DFT results

Calculations on Al2CuNiPt2Ti2 (#115) with DFT-LDA yield a unit cell volume (Z = 1) of 109.0 Å³ and a volume per atom of 13.62 Å³.
With r2SCAN meta-GGA, we obtain for GaLa2O7Sb (#74) a unit cell volume (Z = 4) of 585.6 Å³.
Calculations on the titanium tungsten carbide Ti4WC5 (#166) with r2SCAN meta-GGA yield a unit cell volume (hexagonal axes) of 304.8 Å³ and a number of formula units Z of 3.
With PBE+U, we obtain for the sodium manganese ruthenium oxide NaMnRuO4 (#95) a unit cell volume (28 atoms) of 342.7 Å³ and a volume per atom of 12.24 Å³.
With r2SCAN meta-GGA, we obtain for Magnéli phase tetravanadium heptoxide a unit cell volume (Z = 2) of 220.2 Å³ and a volume per atom of 10.01 Å³.
With r2SCAN meta-GGA, we obtain for LiEuBr3 (Pnma) a unit cell volume (Z = 4) of 535.6 Å³ and a volume per atom of 26.78 Å³.
Calculations on the barium gold aluminum oxide Ba2AuAlO4 (#123) with MACE-MPA-0 (machine-learned potential) yield a unit cell volume of 130.0 Å³, a number of atoms in the cell of 8 and a volume per atom of 16.25 Å³.
Calculations on Y2Pd5Zn5 (Pmmm) with r2SCAN meta-GGA yield a unit cell volume (12 atoms) of 204.4 Å³.
Calculations on SSeTiW (#156) with PET-OMAD-S (machine-learned potential) yield a unit cell volume (4 atoms) of 60.10 Å³ and a volume per atom of 15.03 Å³.
Calculations on AuCu3-type Sn3Th with DFT (PBEsol) yield a unit cell volume (Z = 1) of 103.0 Å³.
Calculations on the scandium hafnium tantalum oxide Sc2HfTaO (#123) with r2SCAN meta-GGA yield a unit cell volume of 86.02 Å³ and a number of formula units Z of 1.
With r2SCAN meta-GGA, we obtain for the gallium titanium oxide Ga2Ti2O7 (#12) a unit cell volume (Z = 2) of 264.9 Å³.